DFT results

Ti15IrO32 (space group C2), (31-2) surface, on: cation / r2SCAN+U / CO adsorption energy (ΔE_ads) at a cationic metal or metalloid center -2.41 eV / H2O adsorption energy (ΔE_ads) at a cationic metal or metalloid center -1.53 eV / relative energy of adsorption ΔEad(CO) − ΔEad(H2O) at a surface metal or metalloid ion -0.88 eV